Calculated properties

| Formula | Space group | Theory | Result |
|---|---|---|---|
| Sr11Cd6Sb12 | C2/m, no. 12 | r2SCAN+rVV10 | ΔE_hull 0.0 meV/atom; E_coh 3.16 eV/atom; crystal density 5.51 g/cm3; formation energy per atom including spin-orbit coupling -0.991 eV/atom |
| GdSb3O9 | P21/m, no. 11 | r2SCAN | ΔE_hull 0.0 meV/atom; E_coh 4.83 eV/atom; crystal density 6.87 g/cm3; formation energy per atom including spin-orbit coupling -1.960 eV/atom |
| PtSiSb | P21/c, no. 14 | r2SCAN | ΔE_hull 9 meV/atom; E_coh 4.81 eV/atom; crystal density 9.68 g/cm3; formation energy per atom including spin-orbit coupling -0.499 eV/atom |
| K2MnBr2Cl2 | Immm, no. 71 | r2SCAN+U+rVV10 | ΔE_hull 47 meV/atom; crystal density 3.04 g/cm3 |
| Na(O2)F2 | P-1, no. 2 | r2SCAN+rVV10 | ΔE_hull 36 meV/atom; E_coh 2.94 eV/atom; crystal density 2.51 g/cm3 |
| C10H14INO3 | P-1, no. 2 | r2SCAN+rVV10 | ΔE_hull 190 meV/atom; E_coh 4.59 eV/atom; crystal density 1.94 g/cm3; formation energy per atom including spin-orbit coupling -0.289 eV/atom |
| K2Y2ZrS6 | C2/m, no. 12 | r2SCAN+rVV10 | ΔE_hull 0.0 meV/atom; E_coh 5.27 eV/atom; crystal density 3.07 g/cm3 |
| strontium pernitride (SrN2) | P42/mnm, no. 136 | r2SCAN | ΔE_hull 60 meV/atom; E_coh 4.39 eV/atom; crystal density 3.83 g/cm3 |